KCuZrS3 (Cmcm), hole-type charge carriers by HSE06+SOC → (S²σ/τ)_max at T = 300 K 7.9 ×10¹⁰ W/(m K² s), (S²σ/τ)_max at T = 600 K 16 ×10¹⁰ W/(m K² s), (S²σ/τ)_max at T = 900 K 26 ×10¹⁰ W/(m K² s)
Sr2Ca2BiSbO (I4mm), electrons in the conduction band by r²SCAN+SOC (remark: The undoped crystal's own electrons and holes change the coefficient by 10 μV/K or more up to 10¹⁸ per cm³ at 900 K, and the second set's often at heavier doping and lower temperature too. Those values hang on the gap, and on giving electrons and holes the same relaxation time. r2SCAN usually makes a gap too narrow. HSE06 gives these bands a gap of 0.90 eV) → (S²σ/τ)_max at T = 300 K 2.7 ×10¹⁰ W/(m K² s), (S²σ/τ)_max at T = 600 K 7.0 ×10¹⁰ W/(m K² s), (S²σ/τ)_max at T = 900 K 16 ×10¹⁰ W/(m K² s)